NaGdO2 (#141) was studied in r2SCAN meta-GGA, where its magnetic moment per formula unit equals 0.00 μB.
Within r2SCAN+rVV10, KInClF3 (#63) is found to have a magnetic moment of 0.00 μB per formula unit.
Within r2SCAN meta-GGA, Pd4InPbBi2 (Cm) is found to have a total magnetization of 0.00 μB per formula unit.
Within r2SCAN meta-GGA, antiperovskite Mn3AgN (#221) is found to have a magnetic moment of 10.96 μB per formula unit.